Computed values

At the r2SCAN+U level, cubic CaF₆MnRb₂ [Fm3̄m] shows an E_above_hull of 0.0 meV per atom and a volumetric mass density of 3.85 g cm⁻³.

According to r2SCAN+rVV10, monoclinic BaMnRbS₄ [P2₁/m] has an E_above_hull of 72 meV per atom, a cohesive energy Ec of 4.03 eV/atom and a volumetric mass density of 3.50 g cm⁻³.

At the r2SCAN+rVV10 level, C14H18Cl2N2PdS2 [P21/c] shows an E_above_hull of 181 meV per atom, a cohesive energy Ec of 4.58 eV/atom and a volumetric mass density of 1.83 g cm⁻³.

At the r2SCAN+rVV10 level, monoclinic C₂H₅FeN₂O₂S [P2₁/c] shows an E_above_hull of 447 meV per atom, a cohesive energy Ec of 4.10 eV/atom and a volumetric mass density of 2.03 g cm⁻³.

Experimentally, Na2O4Pd3 (Immm) has a density of 6.5 g/cm³ (orthorhombic, X-ray density, X-ray diffraction). According to r2SCAN, orthorhombic Na₂O₄Pd₃ [Immm] has an E_above_hull of 0.0 meV per atom, a cohesive energy Ec of 3.86 eV/atom and a volumetric mass density of 6.49 g cm⁻³.

According to r2SCAN+rVV10, monoclinic HfK₂SnTe₄ [P2/m] has an E_above_hull of 0.0 meV per atom, a cohesive energy Ec of 3.71 eV/atom, a volumetric mass density of 5.45 g cm⁻³ and a formation enthalpy with spin-orbit coupling of -0.947 eV/atom.

At the r2SCAN+rVV10 level, monoclinic AcBi₂K₃S₆ [C2/m] shows an E_above_hull of 0.0 meV per atom, a cohesive energy Ec of 3.88 eV/atom, a volumetric mass density of 4.71 g cm⁻³ and a formation enthalpy with spin-orbit coupling of -1.306 eV/atom.

At the r2SCAN+U level, Na2CaUF8 [I-4m2] shows an E_above_hull of 9 meV per atom and a volumetric mass density of 4.84 g cm⁻³.

According to r2SCAN, monoclinic AsBrCaO₂ [P2₁/m] has an E_above_hull of 29 meV per atom, a cohesive energy Ec of 4.44 eV/atom and a volumetric mass density of 3.98 g cm⁻³.

According to r2SCAN+rVV10, tetragonal BiLa₂ [I4/mmm] has an E_above_hull of 0.0 meV per atom, a cohesive energy Ec of 4.60 eV/atom, a volumetric mass density of 7.98 g cm⁻³ and a formation enthalpy with spin-orbit coupling of -0.910 eV/atom.

At the r2SCAN+rVV10 level, orthorhombic Ba₂IrSr [Cmmm] shows an E_above_hull of 71 meV per atom, a cohesive energy Ec of 3.62 eV/atom, a volumetric mass density of 4.92 g cm⁻³ and a formation enthalpy with spin-orbit coupling of -0.091 eV/atom.

According to r2SCAN, rhombohedral Al₂Se₆Zn₃ [R3] has an E_above_hull of 21 meV per atom, a cohesive energy Ec of 3.35 eV/atom and a volumetric mass density of 4.56 g cm⁻³.

At the r2SCAN level, monoclinic F₃NaRbTl [P2₁/m] shows an E_above_hull of 59 meV per atom, a cohesive energy Ec of 3.60 eV/atom, a volumetric mass density of 5.08 g cm⁻³ and a formation enthalpy with spin-orbit coupling of -2.482 eV/atom.

According to r2SCAN, monoclinic BiInLa₄ [C2/c] has an E_above_hull of 83 meV per atom, a cohesive energy Ec of 4.02 eV/atom, a volumetric mass density of 7.13 g cm⁻³ and a formation enthalpy with spin-orbit coupling of -0.613 eV/atom.

At the r2SCAN+rVV10 level, Ca2PoI2 [P-3m1] shows an E_above_hull of 5 meV per atom, a cohesive energy Ec of 3.71 eV/atom, a volumetric mass density of 4.73 g cm⁻³ and a formation enthalpy with spin-orbit coupling of -1.700 eV/atom.

According to r2SCAN+rVV10, rhombohedral BaBrTeTl [R3̄m] has an E_above_hull of 70 meV per atom, a cohesive energy Ec of 3.69 eV/atom, a volumetric mass density of 5.73 g cm⁻³ and a formation enthalpy with spin-orbit coupling of -1.516 eV/atom.

In experiments on GeO4Zn2 (hexagonal, R-3), the density is 4.82 g/cm³. At the r2SCAN level, tetragonal spinel GeO₄Zn₂ shows an E_above_hull of 0.0 meV per atom, a cohesive energy Ec of 4.35 eV/atom and a volumetric mass density of 6.11 g cm⁻³.

Measurements on Sb2Se3 (Pnma) find a cohesive energy of 2.82 eV per atom (heats of formation), a density of 5.81 g/cm³ (300 K) and a formation enthalpy of -30.5 kcal/mol (298 K, high-temperature calorimetry). According to r2SCAN+rVV10, monoclinic Sb₂Se₃ [P2₁/m] has an E_above_hull of 43 meV per atom, a cohesive energy Ec of 2.98 eV/atom, a volumetric mass density of 5.65 g cm⁻³ and a formation enthalpy with spin-orbit coupling of -0.237 eV/atom.

At the r2SCAN level, tetragonal CeLa₂Si₂ [P4/mbm] shows an E_above_hull of 27 meV per atom, a cohesive energy Ec of 4.92 eV/atom and a volumetric mass density of 5.71 g cm⁻³.

According to r2SCAN+U, cubic Cs₂F₆FeNa [Fm3̄m] has an E_above_hull of 0.0 meV per atom and a volumetric mass density of 4.59 g cm⁻³.

According to r2SCAN, hexagonal Cl₃O₁₂Y [P6₃/m] has an E_above_hull of 104 meV per atom, a cohesive energy Ec of 3.21 eV/atom and a volumetric mass density of 2.97 g cm⁻³.

At the r2SCAN+U+rVV10 level, monoclinic B₂MnO₆Sn₂ [C2/m] shows an E_above_hull of 156 meV per atom, a volumetric mass density of 4.71 g cm⁻³ and a formation enthalpy with spin-orbit coupling of -2.004 eV/atom.

According to r2SCAN+U+rVV10, monoclinic Ca₂Cl₈MnNa [P2/m] has an E_above_hull of 40 meV per atom and a volumetric mass density of 2.42 g cm⁻³.

Experiment gives OSn (P4/nmm) a cohesive energy of 833 kJ/mol (heats of formation). Experiment gives OSn (tetragonal, P4/nmm) a density of 6.446 g/cm³ (273 K) and a formation enthalpy of -286 kJ/mol, or -1.48 eV/atom. According to r2SCAN, orthorhombic OSn [P2₁2₁2₁] has an E_above_hull of 111 meV per atom, a cohesive energy Ec of 4.34 eV/atom, a volumetric mass density of 5.69 g cm⁻³ and a formation enthalpy with spin-orbit coupling of -1.279 eV/atom.

Measurements on ClO4Rb (Pnma) find a density of 3.01 g/cm³. According to r2SCAN, orthorhombic ClO₄Rb has an E_above_hull of 19 meV per atom, a cohesive energy Ec of 2.98 eV/atom and a volumetric mass density of 3.07 g cm⁻³.

At the r2SCAN level, (NH4)2NaRh(NO2)6 [Fm-3] shows an E_above_hull of 185 meV per atom, a cohesive energy Ec of 3.79 eV/atom and a volumetric mass density of 2.51 g cm⁻³.

At the r2SCAN+rVV10 level, monoclinic Br₂Cl₆Zr [C2/c] shows an E_above_hull of 38 meV per atom, a cohesive energy Ec of 3.09 eV/atom and a volumetric mass density of 2.90 g cm⁻³.

According to r2SCAN, orthorhombic CdO₂Rb₂ [Pbcn] has an E_above_hull of 0.0 meV per atom, a cohesive energy Ec of 2.90 eV/atom and a volumetric mass density of 4.94 g cm⁻³.

At the r2SCAN+U level, Zn2CoO4 [P4122] shows an E_above_hull of 79 meV per atom and a volumetric mass density of 5.97 g cm⁻³.

At the r2SCAN level, Li3CrH6 [R-3c] shows an E_above_hull of 23 meV per atom, a cohesive energy Ec of 2.53 eV/atom and a volumetric mass density of 1.46 g cm⁻³.

At the r2SCAN+rVV10 level, RbTlCaBr4 [I4mm] shows an E_above_hull of 69 meV per atom, a cohesive energy Ec of 3.41 eV/atom, a volumetric mass density of 4.16 g cm⁻³ and a formation enthalpy with spin-orbit coupling of -1.760 eV/atom.

According to r2SCAN+U, monoclinic F₈LiNp₂ [C2/m] has an E_above_hull of 73 meV per atom and a volumetric mass density of 6.36 g cm⁻³.